First-principles data

AcSi₃N₅ (space group P2₁2₁2₁) / DFT-r2SCAN / V/N 12.3 Å³ per atom
Y₁₁Sn₁₀(101) surface (space group I4/mmm), 2 Sn termination above Y / DFT-r2SCAN / outward relaxation of surface Sn atoms relative to the slab center 0.02 angstrom
Ba₃Y₂F₁₂ (space group P4/mbm) / DFT-r2SCAN / square root of the per-axis mean-square displacement (MSD) of Ba at 0 K 0.039 angstrom / square root of the per-axis mean-square displacement (MSD) of Y at 0 K 0.039 angstrom / square root of the per-axis mean-square displacement (MSD) of F at 0 K 0.067 angstrom
TlPdRhF6 (space group P312) / DFT-HSE06 / calculated Eg^dir 3.19 eV
PdP2O6 (space group Pmna) / GLLB-SC / calculated bandgap energy 3.49 eV
Ba₂MnSi₂O₇ (space group C2/c) / r2SCAN+U / conduction-band effective mass 0.46 mₑ
MgFePd₂ (space group P4/mmm) / DFT-r2SCAN / Pd-site Vzz 2.06 ×10²¹ V/m² / quadrupole asymmetry parameter for palladium 0.00 / abs(CQ) for Pd 32.9 MHz / highest nuclear quadrupole resonance frequency of palladium 9.87 MHz
KNaSO4 (space group P3m1), holes / r2SCAN with spin–orbit coupling (remark: The holes are so heavy that they may hop rather than move in bands, which the calculation assumes) / thermopower at 300 K for a doping level of 1e+18 cm⁻³ 813 μV K⁻¹ / thermopower at 300 K for a doping level of 1e+19 cm⁻³ 615 μV K⁻¹ / thermopower at 300 K for a doping level of 1e+20 cm⁻³ 416 μV K⁻¹ / thermopower at 300 K for a doping level of 1e+21 cm⁻³ 216 μV K⁻¹
AlGa on amorphous SiO2 / r2SCAN with HSE06 band edges (remark: a learned potential made the glass; doubtful) / φBp 5.18 eV
Ga₃BN₄ (space group Cm) / DFT-HSE06 / net spin moment 0.00 μB/atom
Ga₂Se₂S (space group Imm2), for T = 300 K / r2SCAN+rVV10 / median phonon group velocity (heat-carrying modes, κ_max direction) 1.7 km s⁻¹ / κ-weighted median phonon lifetime for transport along the most conductive direction 26 ps
Ca₂Rh₃Si₅(010) surface (space group C2/c) / DFT-r2SCAN / work function 3.94 eV
Ba2Pt3AgGa4 (space group P-4m2) / DFT-r2SCAN / calculated Eg (with SOC) 0.00 eV
RbAsSe2 (space group C2/c) / r2SCAN+rVV10 / elastic stiffness constant C11 26.6 GPa / elastic stiffness constant C12 9.0 GPa / elastic stiffness constant C13 11.0 GPa / elastic stiffness constant C22 28.0 GPa / elastic stiffness constant C23 11.4 GPa / elastic stiffness constant C33 25.9 GPa
glassy FeNbB (atomic ratio Fe:Nb:B = 67:20:13) / DFT-r2SCAN (remark: a learned potential made the glass) / density 7.79 g/cm^3
Na₂HgNiF₇ (space group Imma) / r2SCAN+U / electron effective mass for density of states calculations 7.3 mₑ / NC (300 K) 4.9e+20 cm⁻³ / energy distance to the next-lowest conduction band with the same spin orientation 0.06 eV / hole mass 2.8 mₑ / valence band DOS mass 8.8 mₑ / hole effective density of states (Nv) at 300 K 6.5e+20 cm⁻³